Simulation summary

LAK predicts that Ag8GeS6 (Pna21) has a unit cell volume of 1319 Å³ and a number of atoms in the cell of 60.

PBEsol predicts that Ta2ReMn (Pmma) has a cell volume V (8 atoms) of 119.8 Å³ and a volume per atom of 14.98 Å³.

PET-OMat-S (machine-learned potential) gives NiCo3Al2 (P4/mmm, no. 123) a volume of the unit cell of 68.47 Å³ and a number of atoms in the cell of 6.

r2SCAN gives CaZn2 (Imma, no. 74) a cell volume (12 atoms) of 247.3 Å³ and a volume per atom of 20.61 Å³.